{"compound": "Cu4PtY5", "space_group": "P4/mmm", "method": "DFT-r2SCAN", "density of states at the Fermi level [per eV per atom]": 0.59}
{"compound": "B20 rhodium germanide", "method": "DFT-r2SCAN", "density of states at the Fermi level [per eV per atom]": 0.15}
{"compound": "Co5Ir2", "space_group": "C2/m", "method": "DFT-r2SCAN", "density of states at the Fermi level [per eV per atom]": 0.76}
{"compound": "ScGdSb", "space_group": "P4/nmm", "method": "r2SCAN+rVV10", "density of states at the Fermi level [per eV per atom]": 0.52}
{"compound": "InZn2Hf2", "space_group": "P4/mbm", "method": "DFT-r2SCAN", "density of states at the Fermi level [per eV per atom]": 0.32}
{"compound": "YbPdC2O6", "space_group": "P-1", "method": "DFT-r2SCAN", "density of states at the Fermi level [per eV per atom]": 0.50}
{"compound": "RhPtCaO6", "space_group": "P-31c", "method": "DFT-r2SCAN", "density of states at the Fermi level [per eV per atom]": 0.12}
{"compound": "ordered Sr0.5Ca1.5Pt", "space_group": "Pmc2_1", "method": "DFT-r2SCAN", "density of states at the Fermi level [per eV per atom]": 0.32}
{"compound": "CaSr2Si6", "space_group": "P6/mmm", "method": "DFT-r2SCAN", "density of states at the Fermi level [per eV per atom]": 0.55}
{"compound": "Zn2Nb4C", "space_group": "Fd-3m", "method": "DFT-r2SCAN", "density of states at the Fermi level [per eV per atom]": 0.55}
{"compound": "Hf6SiBi2", "space_group": "P-62m", "method": "DFT-r2SCAN", "density of states at the Fermi level [per eV per atom]": 0.49}
{"compound": "ZnPdSc2", "space_group": "Fm-3m", "method": "DFT-r2SCAN", "density of states at the Fermi level [per eV per atom]": 0.56}
{"compound": "TlHg3", "space_group": "Pm-3m", "method": "DFT-r2SCAN", "density of states at the Fermi level [per eV per atom]": 0.29}
{"compound": "La4CBi2", "space_group": "I4/mmm", "method": "r2SCAN+rVV10", "density of states at the Fermi level [per eV per atom]": 0.78}
{"compound": "YRhSi", "space_group": "Pnma", "method": "DFT-r2SCAN", "density of states at the Fermi level [per eV per atom]": 0.42}
{"compound": "AgPd3Sr4", "space_group": "Pmm2", "method": "DFT-r2SCAN", "density of states at the Fermi level [per eV per atom]": 0.35}